When Ca2AgZn3 [R-3m] is calculated with r²SCAN+SOC, the conventional cell volume (hexagonal axes, 18 atoms) is 362.0 Å³ and the volume per atom is 20.11 Å³. We ran PBE+D3(BJ) on AlN and found that its conventional cell volume (Z = 2) is 41.89 Å³. We ran r²SCAN+rVV10 on Co3Tl2O8 [No. 12] and found that its cell volume is 282.6 Å³ and its number of formula units Z is 2. We ran LDA on MgCoB4 [Cmmm] and found that its conventional cell volume is 194.6 Å³, its number of formula units Z is 4 and its volume per atom is 8.110 Å³. We ran r²SCAN+SOC on ZrNbSiC [No. 187] and found that its unit cell volume (8 atoms) is 119.8 Å³. We ran HSE06 on PbTe2 [No. 140] and found that its cell volume (12 atoms) is 399.8 Å³. When γ′-TiCo3 is calculated with MACE-MPA-0 (machine-learned potential), the unit cell volume (4 atoms) is 46.68 Å³ and the volume per atom is 11.67 Å³. We ran PBEsol on Ga2SiS [No. 122] (remark: doubtful: two programs disagree under PBEsol) and found that its unit cell volume (16 atoms) is 347.7 Å³. When WIr2Ga [No. 123] is calculated with PBEsol, the unit cell volume (Z = 1) is 56.97 Å³ and the volume per atom is 14.24 Å³. We ran r²SCAN on CsRh3Pb3 [R-3m] and found that its conventional cell volume (hexagonal axes, 21 atoms) is 633.4 Å³. We ran r²SCAN+rVV10 on SnSb3 [R3m] and found that its cell volume (hexagonal axes, 12 atoms) is 355.2 Å³. When Tl2SrO2 [No. 166] is calculated with r²SCAN+rVV10, the unit-cell volume (hexagonal axes) is 307.5 Å³ and the number of atoms in the cell is 15.